Compound; Space group; System; Method; Result
CoLuPO; P4/nmm; +1.5% biaxial strain in the (001) plane, other dimensions held; r²SCAN; "density of states within about 0.2 eV of the Fermi level 0.213 states/eV per atom; spin polarisation near the Fermi level 31.46 %; largest spin moment on one atom 0.580 μB; energy relative to the unstrained cell 6.317 meV/atom; mean in-plane stress, positive in tension 4.764 GPa"
Co2NiAl3; P4/mmm; on the lattice of Co2PtAl3; LDA; density of states within about 0.2 eV of the Fermi level 0.395 states/eV per atom
Ru2Ga3; I4/mmm; on the lattice of Ru2Al3; r²SCAN; "density of states within about 0.2 eV of the Fermi level 0.378 states/eV per atom; Drude plasma energy (mean over directions) 4.465 eV; Drude plasma energy (in the basal plane) 4.837 eV; Drude plasma energy (along c) 3.611 eV; resistivity times mean free path, ρλ (mean over directions) 14.14 10⁻¹⁶ Ω m²; resistivity times mean free path, ρλ (in the basal plane) 12.34 10⁻¹⁶ Ω m²"
AuSn4; -; (001) film, about 10 Å thick, with In for the outermost Sn; PBEsol; density of states within about 0.2 eV of the Fermi level 0.523 states/eV per atom